DFT results

Within MACE-MPA-0+D3(BJ) (machine-learned potential), ScYGeSiO7 in P1 is found to have a volume of the conventional unit cell (11 atoms) of 140.6 Å³.
BiCuTe2 in Pnma was studied in r2SCAN meta-GGA, where its unit cell volume equals 487.2 Å³, its number of atoms in the cell equals 16 and its volume per atom equals 30.45 Å³.
Within PET-OMat-S (machine-learned potential), Mn6ZnSn in P-6m2 (remark: not the ground state) is found to have a unit cell volume (8 atoms) of 105.6 Å³.
trigonal NbLiO3 was studied in DFT (PBEsol), where its cell volume V (hexagonal axes, Z = 6) equals 315.2 Å³.